Calculated properties

compound, space group, case, theory, AMSET thermopower at room temperature for 10¹⁹ cm⁻³ hole doping [uV/K], AMSET power factor S²σ at optimal hole doping at room temperature [μW/(cm K²)], "p-type PF_max (AMSET, best axis, 300 K) [μW/(cm K²)]", "p-type power factor anisotropy at room temperature (AMSET, best-axis peak over worst-axis value at the same doping)", p-type zT_max at room temperature for an assumed κ_lat
Cs2NaNi3RhTe6, R-3m, "temperature: 300, bands: hse06, carriers: holes, doping: 19", "AMSET without the carriers' screening of phonons (r²SCAN's bands fitted to HSE06's, without spin-orbit coupling)", 448, 24.3, 34.8, 10.3, 0.56